amorphous Si0.79La0.11Al0.1O0.669N0.817 by r2SCAN+rVV10 (remark: a learned potential made the glass) -> material density 3.394 g/cc, E-modulus 155.440 GPa, average cation CN 4.338, average nearest-neighbor bond length 1.865 angstrom, formation energy -1.978 eV/atom
tetragonal TaPd4 [I4/m] by DFT-r2SCAN -> D_calc 13.20 g/cc, average nearest-neighbor distance 2.754 angstrom, lattice parameter along the a axis 6.296 angstrom, c-axis lattice parameter 3.851 angstrom, ⟨dNN⟩ (Pd site, 12-fold coordination) 2.787 angstrom